DFT (r2SCAN) gives the (20-1) surface of Na2UTe2O10 (C2/m) (ending in O over Na) an isotropic surface stress f (tensile positive) of 0.3 N/m. r²SCAN+U predicts that beta-manganese pyrovanadate(111) (C2/m, No. 12) (O termination above O) has an isotropic surface stress f (tensile positive) of 0.5 N/m. DFT (r2SCAN) gives UPtGa<sub>5</sub>(001) (P4/mmm, No. 123) (a half-occupied layer of Pt termination above 2 Ga) an isotropic surface stress f (tensile positive) of 0.4 N/m. DFT (r2SCAN) gives the (100) surface of Ca3Au3In (Pnma) (ending in Au over In) an isotropic surface stress f (tensile positive) of -0.5 N/m.